Calculated properties

crystal	space group	theory	result
CdZnS$_{2}$	Amm2	r2SCAN+D3(BJ)	unit cell volume 155.2 Å³; number of formula units Z 2
BaSrZr$_{2}$O$_{6}$	Amm2	PBEsol	unit-cell volume 287.8 Å³; number of atoms in the cell 20; volume per atom 14.39 Å³
Ta$_{3}$Ru$_{3}$AgAl	Pmm2	r2SCAN	volume of the unit cell (Z = 1) 125.6 Å³
PH$_{4}$Br	P4/nmm	rev-vdW-DF2	unit cell volume 153.8 Å³; number of atoms in the cell 12; volume per atom 12.81 Å³
C$_{6}$H$_{9}$N$_{3}$Te$_{2}$	P2$_{1}$	rVV10	cell volume V 518.6 Å³; number of atoms in the cell 40
CsRbScAgF$_{6}$	R3	PBEsol	cell volume V (hexagonal axes) 520.7 Å³; number of formula units Z 3
LiSiON	Iba2	r2SCAN	cell volume V (32 atoms) 323.2 Å³; volume per atom 10.10 Å³
Lu$_{3}$Sc$_{3}$In$_{2}$O	Fmm2	r2SCAN	unit cell volume (Z = 4) 779.1 Å³; volume per atom 21.64 Å³
AsSeI	P2$_{1}$/c	revTPSS	unit cell volume (Z = 4) 366.2 Å³
InYAl	P-62m	r2SCAN	volume of the conventional unit cell 210.4 Å³; number of atoms in the cell 9
Mg$_{3}$ZnO$_{4}$	Cmmm	PBEsol	conventional cell volume (16 atoms) 151.0 Å³
Ta$_{4}$Ru$_{5}$Zn	P4/mmm	r2SCAN	cell volume V 152.7 Å³; number of atoms in the cell 10; volume per atom 15.27 Å³
Mg2Zn3S3Te2	R3m	PET-OMAD-S (machine-learned potential)	cell volume V (hexagonal axes) 721.9 Å³; number of formula units Z 3
Hf2ZrAg	P4/mmm	HISS	cell volume 86.12 Å³; number of atoms in the cell 4; volume per atom 21.53 Å³
ZrTi$_{5}$N$_{6}$	C2/m	PET-OMat-S (machine-learned potential)	unit cell volume 241.5 Å³; number of atoms in the cell 24
orthorhombic SrCuO$_{2}$	-	PBEsol	unit cell volume (Z = 4) 224.2 Å³; volume per atom 14.01 Å³
BaPr$_{2}$CuO$_{5}$	P4/mbm	r2SCAN+U	conventional cell volume 268.9 Å³; number of formula units Z 2; volume per atom 14.94 Å³
K$_{2}$Tl$_{2}$Se$_{2}$S	C2/m	r2SCAN+rVV10	volume of the conventional unit cell (Z = 2) 447.3 Å³
moganite (SiO$_{2}$)	-	SevenNet-l3i5 (machine-learned potential)	cell volume V 498.9 Å³; number of formula units Z 12; volume per atom 13.86 Å³
MgAl$_{2}$SiO$_{6}$	R3	PBEsol	unit cell volume (hexagonal axes, Z = 3) 260.0 Å³
KU$_{2}$Se$_{6}$	Immm	PBE	volume of the unit cell 497.0 Å³; number of atoms in the cell 18; volume per atom 27.61 Å³
NaPbOBr	P4/nmm	r2SCAN+rVV10	unit cell volume 189.4 Å³; number of formula units Z 2
Ba$_{2}$AlSi$_{3}$	Imm2	optB88-vdW	cell volume (Z = 2) 322.3 Å³
CaMgN2	P63/mmc	HSE06	unit cell volume 96.88 Å³; number of formula units Z 2